First-principles data

Formula	Space group	Theory	Density of states at the Fermi level with spin-orbit coupling [per eV per atom]
BaAu2GaAl	P4/nmm	r2SCAN meta-GGA	0.54
SmAuBi2	P4/nmm	r2SCAN+rVV10	0.33
SrFe4Sb12	No. 204	r2SCAN meta-GGA	0.28
Zr4AuInN2	No. 187	r2SCAN meta-GGA	0.43